Calculated properties

## hexagonal MoSeTe (P6_3mc)
r2SCAN+rVV10 results
volume of the conventional unit cell: 138.3 Å³
number of formula units Z: 2

## CuIn (P-3m1)
PBE results
volume of the conventional unit cell: 77.10 Å³
number of atoms in the cell: 4

## tetragonal TlBa2PuF8 (I-4m2)
r2SCAN+U results
volume of the conventional unit cell (24 atoms): 450.7 Å³

## TiO2 (P42/nmc)
PBE results
volume of the conventional unit cell (Z = 2): 60.67 Å³

## monoclinic Mg2Ge3O8 (C2/m)
PBEsol results
volume of the conventional unit cell: 271.0 Å³
number of atoms in the cell: 26

## tetragonal K2SnGeCl6 (P4/mmm)
PBEsol results
volume of the conventional unit cell: 303.2 Å³
number of formula units Z: 1

## tetragonal Zr4Ti4ZnAg3 (I4mm)
rVV10 results
volume of the conventional unit cell (Z = 2): 463.6 Å³

## rhombohedral RbGaC2O6 (R-3)
HSE06 results
volume of the conventional unit cell (hexagonal axes, Z = 3): 384.7 Å³

## orthorhombic Co2RhNi3Zn6 (Immm)
SevenNet-l3i5 (machine-learned potential) results
volume of the conventional unit cell: 297.3 Å³
number of formula units Z: 2

## GaAlSb2 (R3m)
LDA results
volume of the conventional unit cell (hexagonal axes): 337.1 Å³
number of formula units Z: 3
volume per atom: 28.09 Å³

## tetragonal Co2NiAl5 (I4mm)
PBEsol results
volume of the conventional unit cell (Z = 2): 198.7 Å³
volume per atom: 12.42 Å³

## Gd3In5O12 (Ia-3d)
BEEF-vdW results
volume of the conventional unit cell: 2341 Å³
number of atoms in the cell: 160
volume per atom: 14.63 Å³